Calculated properties

According to r²SCAN, Ti₄NbCo (P4/mmm) has a shear modulus of 42.1 GPa, a Young's modulus of 114 GPa, a Poisson ratio of 0.36, a density of 5.92 g/cm³, a hydrostatic bulk modulus of 133 GPa and a universal anisotropy index of 1.4.